DFT results

MACE-MPA-0 (machine-learned potential) predicts that Ru2Ga3 (I4/mmm) (+1.5% uniaxial strain along [100], other dimensions held) has a frequency of the lowest Γ-point optical mode (negative values denote imaginary frequencies) of 92.33 1/cm.
SG4 gives delafossite AgAlO2 (R-3m) (+1.5% shear strain between [0001] and [11-20]) a frequency of the lowest Γ-point optical mode (negative values denote imaginary frequencies) of 95.89 1/cm, a mean electronic dielectric constant ε∞ of 5.991 and a zero-frequency electronic refractive index (directional average) of 2.448.
r²SCAN gives TiNi₂Pb (Fm-3m) (cell parameters taken from TiNi₂Sn) a frequency of the lowest Γ-point optical mode (negative values denote imaginary frequencies) of 133.4 1/cm.
PET-OMat-S (machine-learned potential) gives Zr4PdPt (P4/mmm) a frequency of the lowest Γ-point optical mode (negative values denote imaginary frequencies) of 72.95 1/cm.
PBEsol predicts that BaSr₃Co₂Pd₂N₂ (Fmmm) (biaxial ε∥ = +1%, (010) plane) has a frequency of the lowest Γ-point optical mode (negative values denote imaginary frequencies) of -34.50 1/cm.
vdW-DF predicts that KLiGeCl₆ (F-43m) has a frequency of the lowest Γ-point optical mode (negative values denote imaginary frequencies) of -172.1 1/cm.
r²SCAN gives AlZrZn₂ (P4/mmm) a frequency of the lowest Γ-point optical mode (negative values denote imaginary frequencies) of 132.2 1/cm.
r²SCAN predicts that SrGeNb₂O₈ (C2/m) (biaxial ε∥ = -2%, (001) plane) has a frequency of the lowest Γ-point optical mode (negative values denote imaginary frequencies) of 45.17 1/cm.
PET-OMAD-S (machine-learned potential) predicts that Ta₂Co (I4/mcm) (biaxial ε∥ = -1%, (001) plane) has a frequency of the lowest Γ-point optical mode (negative values denote imaginary frequencies) of 99.71 1/cm.
PET-OMat-S (machine-learned potential) gives Mg₂Rh₃In (Cmmm) (-2.25% uniaxial strain parallel to [100]) a frequency of the lowest Γ-point optical mode (negative values denote imaginary frequencies) of 80.25 1/cm.
HSE06+D3(BJ) gives Ge₃Ga₃Sb₃SeS₂ (P31m) a frequency of the lowest Γ-point optical mode (negative values denote imaginary frequencies) of 55.53 1/cm.
r²SCAN gives Ag2CoSn (P63/mmc) (on the lattice of Mg2CoSn) (remark: doubtful) a frequency of the lowest Γ-point optical mode (negative values denote imaginary frequencies) of -100.5 1/cm.